Simulation summary

Formula	Space group	Theory	Remark	Result
Ru$_{2}$CuAl$_{3}$	#123	WC	-	volume of the unit cell 79.37 Å³; number of atoms in the cell 6
ZnGeN$_{2}$	#156	r2SCAN meta-GGA	-	cell volume 46.12 Å³; number of formula units Z 1
RhNi$_{2}$Pt$_{2}$	#12	r2SCAN meta-GGA	-	unit cell volume (10 atoms) 133.7 Å³
CsNaGa2I8	R-3	r2SCAN+rVV10	-	volume of the unit cell (hexagonal axes) 1467 Å³; number of formula units Z 3
SrYAu2Ga2	P-3m1	DFT-LDA	-	volume of the unit cell (Z = 1) 129.4 Å³
AgIn$_{2}$AsTe$_{2}$	#119	r2SCAN meta-GGA	-	unit cell volume 385.3 Å³; number of atoms in the cell 12
CaHF	#216	TM	-	unit cell volume 159.6 Å³; number of formula units Z 4
BaSr2Mn3O9	P-3m1	PET-OMat-S (machine-learned potential)	not the ground state	unit cell volume (Z = 1) 181.5 Å³
ThCr2Si2-type YIr$_{2}$Si$_{2}$	-	GGA-PBEsol	-	volume of the conventional unit cell 161.5 Å³; number of formula units Z 2; volume per atom 16.15 Å³
Sr$_{2}$NiO$_{4}$	#227	r2SCAN+U	-	volume of the conventional unit cell (56 atoms) 859.6 Å³
Ta$_{3}$WC$_{4}$	#15	r2SCAN meta-GGA	-	unit-cell volume (32 atoms) 351.1 Å³
RuGe	#221	r2SCAN+SOC	-	unit cell volume 27.35 Å³; number of atoms in the cell 2